First-principles data

CuBF4 (P21/c) was studied in hybrid DFT (HSE06), where its computed band gap equals 3.39 eV.

Ta2IrPd6 (C2/m) was studied in DFT (r2SCAN), where its permittivity at 633 nm (ε1) equals 3.1 and its permittivity at 633 nm (ε2) equals 26.

Within DFT (r2SCAN), Mg8RuPt2 (Immm) is found to have a field gradient Vzz (Ru) of -5.90 ×10²¹ V/m², a quadrupole coupling size (Ru) of 65.7 MHz and a highest NQR line (Ru) of 19.5 MHz.

Within r2SCAN with HSE06 band edges, a Se vacancy in Zn4SeS3 (R3m) (remark: further charges may be stable) is found to have a zero phonon line (hole capture at charge -2) of 2.30 eV, a relaxation energy (hole capture at charge -2) of 0.44 eV, a mean phonon energy (hole capture at charge -2) of 27 meV, a lower bound on the Huang Rhys factor (hole capture at charge -2) of 16.2, a classical barrier to nonradiative capture (hole capture at charge -2) of 1.96 eV and an emission peak if radiative (hole capture at charge -2) of 1.86 eV.

RhNi3Al4 (P4/mmm) was studied in PET-OMat-S (machine-learned potential), where its lowest optical phonon at the zone centre (negative if imaginary) equals 126.2 cm⁻¹.

Pt (110) [Fm-3m] on top of Hf5Si3 (10-10) [P6_3/mcm] was studied in r2SCAN+rVV10, where its work of separation equals 6.14 J/m², its shortest distance across equals 2.37 Å and its contact potential equals 1.65 eV.

CaMg5As4 (P-3m1) was studied in DFT-PBEsol (remark: doubtful), where its static dielectric constant equals 19.3.

Nb8Fe2PdSb4 (I-42m) was studied in DFT (r2SCAN), where its density equals 8.71 g/cm³.

Within DFT (r2SCAN), B1 barium selenide (remark: of the electrons alone, at long wavelengths) is found to have a refractive index of 2.18 and a birefringence of 0.000. In the lab, it shows a refractive index of 2.268 (B1, at 589 nm).

NiZnSn (F-43m) was studied in DFT (r2SCAN), where its bulk modulus equals 109 GPa.

Within AMSET without the carriers' screening of phonons (r2SCAN's bands fitted to HSE06's, with spin-orbit coupling), FeSbSe (P2_1/c) is found to have a share of polar phonons in the pure crystal's scattering of electrons at 600 K of 75 %, a ratio of the best axis's peak power factor with electrons at 600 K by AMSET to the worst axis's at that doping of 2.8, a peak power factor with electrons at 600 K by AMSET along the best axis of 79.7 μW/(cm K²), a conductivity with 10¹⁹ electrons per cm³ at 600 K by AMSET of 12 S/cm and a mobility with 10¹⁹ electrons per cm³ at 600 K by AMSET of 8 cm²/(V s).

Within DFT (r2SCAN), Sc4Pb2N (I4/mmm) is found to have a plasma frequency of 2.02 eV, a rms Fermi velocity of 2.24 ×10⁵ m/s, a resistivity times mean free path of 28.9 ×10⁻¹⁶ Ω m², a lowest plasma frequency of 1.86 eV, a highest plasma frequency of 2.10 eV and a resistivity times mean free path along best axis of 26.8 ×10⁻¹⁶ Ω m².